DFT results

Hg3ZnTe4 in #38 was studied in MACE-MPA-0 (machine-learned potential), where its unit cell volume equals 562.6 Å³ and its number of formula units Z equals 2. RhVS4 in #91 was studied in r2SCAN+rVV10, where its unit cell volume equals 431.8 Å³ and its number of formula units Z equals 4. Within r²SCAN, BaGeN2 in Cmce is found to have a unit cell volume of 530.6 Å³ and a number of formula units Z of 8. ZrFeCo4 in #216 was studied in PET-OMat-S (machine-learned potential), where its unit cell volume (24 atoms) equals 309.7 Å³. Within PBEsol, Ni2AuSi in P4/mmm is found to have a unit cell volume of 49.24 Å³ and a number of formula units Z of 1. Within PET-OMat-S (machine-learned potential), CaLaAgGa in #216 is found to have a unit cell volume of 423.4 Å³ and a number of formula units Z of 4. Ca5Pt2Sb in #140 was studied in r²SCAN, where its unit cell volume equals 880.0 Å³, its number of formula units Z equals 4 and its volume per atom equals 27.50 Å³. Pb3HgSeTe3 in #38 was studied in GFN1-xTB (tight binding) (remark: doubtful: it relaxed to a cell whose proportions differ from the given one's by over 8%), where its unit cell volume (Z = 2) equals 455.3 Å³ and its volume per atom equals 28.46 Å³. Within r²SCAN, Sr2CaSbBr2Cl in #123 is found to have a unit cell volume (Z = 1) of 247.9 Å³ and a volume per atom of 35.41 Å³. Within r²SCAN, Sm2Pt3Ga5 in Ibam is found to have a unit cell volume (40 atoms) of 743.2 Å³. Within PBE, Co2PtPd in #65 is found to have a unit cell volume of 107.1 Å³ and a number of formula units Z of 2. Within r²SCAN, Ta7Mo in #65 is found to have a unit cell volume of 283.4 Å³, a number of atoms in the cell of 16 and a volume per atom of 17.71 Å³.